Computed values

We ran GW (G0W0@r²SCAN) on ScAl(BO3)2 [R-3] and found that its computed band-gap energy is 8.0 eV.
We ran SCAN+rVV10 on the CsYbS2(11-20) surface [R-3m, rhombohedral] (d_slab = 4.0 Å) (remark: 4f levels left out) and found that its computed band-gap energy is 3.4 eV.
When LaNiPdGe2 [I-4m2, tetragonal] is calculated with r2SCAN, the computed band-gap energy is 0.0 eV.
When PtCo2Ge4 [R-3m, rhombohedral] is calculated with HSE06, the computed band-gap energy is 0.0 eV.
When Ti4Ru6Bi2SbAs [Cm] (-3% biaxial strain in the (001) plane) is calculated with HSE06, the computed band-gap energy is 0.6 eV.
When Li6PN [P-3m1, trigonal] (2:2 superlattice) is calculated with rSCAN, the computed band-gap energy is 0.8 eV.
When ScCoZn [P-62m, hexagonal] is calculated with r2SCAN, the computed band-gap energy is 0.0 eV.
We ran r2SCAN on K3Sc3Se2STe3 [Cm, monoclinic] and found that its computed band-gap energy is 1.2 eV.
We ran G0W0 with spin-orbit coupling on MgGa2SiN4 [I-42m] and found that its computed band-gap energy is 4.6 eV.
We ran HSE06 on RbK3(SeO3)2 [P-3] and found that its computed band-gap energy is 5.7 eV.
We ran HSE06 on B3P2Sb [P-4m2, tetragonal] and found that its computed band-gap energy is 0.8 eV.
When VWSi2C4 [P3m1] (on the lattice of HfWSi2C4) is calculated with r²SCAN+SOC, the computed band-gap energy is 0.0 eV.